Computed values

According to r2SCAN meta-GGA, Co1 In8 Mg2 (#123) has a Mg-site Vzz of 0.53 ×10²¹ V/m², a magnesium electric field gradient (EFG) asymmetry parameter of 0.00, an absolute value of the nuclear quadrupole coupling constant of magnesium of 2.53 MHz, a highest Mg NQR frequency of 0.759 MHz, a Co-site Vzz of 1.15 ×10²¹ V/m² and a cobalt electric field gradient (EFG) asymmetry parameter of 0.00. At the r²SCAN+U level, BaCo2(PO4)2 (P21/c) shows a Ba-site Vzz of 14.4 ×10²¹ V/m², a barium electric field gradient (EFG) asymmetry parameter of 0.50, an absolute value of the nuclear quadrupole coupling constant of barium of 82.3 MHz, a highest Ba NQR frequency of 42.8 MHz, a Co-site Vzz of -6.12 ×10²¹ V/m² and a cobalt electric field gradient (EFG) asymmetry parameter of 0.12. At the r2SCAN meta-GGA level, Ge2 Mn1 Ti1 Y1 (#119) shows a Mn-site Vzz of 2.66 ×10²¹ V/m², a manganese electric field gradient (EFG) asymmetry parameter of 0.00, an absolute value of the nuclear quadrupole coupling constant of manganese of 21.2 MHz, a highest Mn NQR frequency of 6.36 MHz, a Ge-site Vzz of 7.94 ×10²¹ V/m² and a germanium electric field gradient (EFG) asymmetry parameter of 0.88. At the r2SCAN meta-GGA level, Ca4 In1 Ru1 (#15) shows a Ru-site Vzz of 2.70 ×10²¹ V/m², a ruthenium electric field gradient (EFG) asymmetry parameter of 0.82, an absolute value of the nuclear quadrupole coupling constant of ruthenium of 30.0 MHz, a highest Ru NQR frequency of 8.18 MHz, an In-site Vzz of -7.64 ×10²¹ V/m² and an indium electric field gradient (EFG) asymmetry parameter of 0.20. At the r2SCAN meta-GGA level, Al1 Fe3 (#139) shows an Al-site Vzz of 0.15 ×10²¹ V/m², an aluminum electric field gradient (EFG) asymmetry parameter of 0.00, an absolute value of the nuclear quadrupole coupling constant of aluminum of 0.549 MHz and a highest Al NQR frequency of 0.165 MHz. At the r2SCAN meta-GGA level, I1 Na2 O6 Y1 (#14) shows a Na-site Vzz of -0.68 ×10²¹ V/m², a sodium electric field gradient (EFG) asymmetry parameter of 0.18, an absolute value of the nuclear quadrupole coupling constant of sodium of 1.71 MHz, a highest Na NQR frequency of 0.862 MHz, an Y-site Vzz of 1.85 ×10²¹ V/m² and an yttrium electric field gradient (EFG) asymmetry parameter of 0.90. At the r2SCAN meta-GGA level, S4 Ti1 V2 (#12) shows a Ti-site Vzz of -4.35 ×10²¹ V/m², a titanium electric field gradient (EFG) asymmetry parameter of 0.84, an absolute value of the nuclear quadrupole coupling constant of titanium of 26.0 MHz, a highest Ti NQR frequency of 5.15 MHz, a V-site Vzz of 1.13 ×10²¹ V/m² and a vanadium electric field gradient (EFG) asymmetry parameter of 0.88. At the r2SCAN meta-GGA level, Al2 Ba3 Si2 (#71) shows an Al-site Vzz of 1.11 ×10²¹ V/m², an aluminum electric field gradient (EFG) asymmetry parameter of 0.84, an absolute value of the nuclear quadrupole coupling constant of aluminum of 3.93 MHz, a highest Al NQR frequency of 1.07 MHz, a Si-site Vzz of 0.64 ×10²¹ V/m² and a silicon electric field gradient (EFG) asymmetry parameter of 0.27. At the r²SCAN+rVV10 level, K3 Rb2 S6 U1 (#12) shows a Rb-site Vzz of 4.97 ×10²¹ V/m², a rubidium electric field gradient (EFG) asymmetry parameter of 0.19, an absolute value of the nuclear quadrupole coupling constant of rubidium of 16.0 MHz and a highest Rb NQR frequency of 8.06 MHz. At the r2SCAN meta-GGA level, Au1 Fe2 Rh1 (#123) shows a Fe-site Vzz of -3.37 ×10²¹ V/m², an iron electric field gradient (EFG) asymmetry parameter of 0.66 and a rhodium electric field gradient (EFG) asymmetry parameter of 0.00. At the r²SCAN+U+rVV10 level, Br4 Cl1 Mn1 Tl2 (#123) shows a Cl-site Vzz of 15.6 ×10²¹ V/m², a chlorine electric field gradient (EFG) asymmetry parameter of 0.00, an absolute value of the nuclear quadrupole coupling constant of chlorine of 30.9 MHz and a highest Cl NQR frequency of 15.4 MHz. At the r2SCAN meta-GGA level, Ti2CoRh (P4/mmm) shows a Ti-site Vzz of 0.23 ×10²¹ V/m², a titanium electric field gradient (EFG) asymmetry parameter of 0.93, an absolute value of the nuclear quadrupole coupling constant of titanium of 1.39 MHz, a highest Ti NQR frequency of 0.270 MHz, a Co-site Vzz of -2.07 ×10²¹ V/m² and a cobalt electric field gradient (EFG) asymmetry parameter of 0.00. According to r2SCAN meta-GGA, Sr2Zn3SnGe4 (P-4m2) has a Sr-site Vzz of 0.70 ×10²¹ V/m², a strontium electric field gradient (EFG) asymmetry parameter of 0.53, an absolute value of the nuclear quadrupole coupling constant of strontium of 5.13 MHz, a highest Sr NQR frequency of 0.835 MHz, a Sn-site Vzz of -14.3 ×10²¹ V/m² and a tin electric field gradient (EFG) asymmetry parameter of 0.00. At the r2SCAN meta-GGA level, C2 Cl1 La2 (#15) shows a Cl-site Vzz of -1.21 ×10²¹ V/m², a chlorine electric field gradient (EFG) asymmetry parameter of 0.30, an absolute value of the nuclear quadrupole coupling constant of chlorine of 2.38 MHz and a highest Cl NQR frequency of 1.21 MHz. According to r2SCAN meta-GGA, B2 Ca1 Co2 N1 (#139) has a Ca-site Vzz of -0.04 ×10²¹ V/m², a Co-site Vzz of 1.98 ×10²¹ V/m², a cobalt electric field gradient (EFG) asymmetry parameter of 0.00, an absolute value of the nuclear quadrupole coupling constant of cobalt of 20.1 MHz, a highest Co NQR frequency of 4.31 MHz and a B-site Vzz of -0.93 ×10²¹ V/m². At the r2SCAN meta-GGA level, Ga1 Mn1 S7 Y3 (#173) shows a Ga-site Vzz of -0.57 ×10²¹ V/m², a gallium electric field gradient (EFG) asymmetry parameter of 0.00, an absolute value of the nuclear quadrupole coupling constant of gallium of 2.37 MHz and a highest Ga NQR frequency of 1.19 MHz.